DFT results

VSO5 (space group P4/n) (temperature: 300) was studied in Boltzmann equation in PET-OMat, on a structure that the potential relaxed and DFT didn't, where its wave-like tunneling fraction of κL at 300 K from the Boltzmann transport equation with a machine learning potential equals 3.96 %, its fractional four-phonon scattering rate Γ4/Γ_tot of heat-carrying phonons at 300 K from the Boltzmann transport equation (BTE) using an ML interatomic potential equals 9.0 %, its phonon mean free path at which the normalized cumulative κL reaches 0.5 (BTE with an MLFF, T = 300 K) equals 23.5 nm, its MLIP lattice thermal conductivity in the a direction at 300 K from the phonon BTE equals 8.36 W/m-K, its b-axis lattice thermal conductivity at 300 K (machine-learned interatomic potential, phonon BTE) equals 8.36 W/m-K and its lattice thermal conductivity along [001] at 300 K obtained by solving the BTE with MLIP force constants equals 3.23 W/m-K.